* Y3O4Br (#63): r²SCAN valence-band separation E_v1 − E_v2 0.00 eV
* KNbO2 (#194): r²SCAN+rVV10, for its lowest face surface energy 0.71 J/m2, surface ionization energy 2.77 eV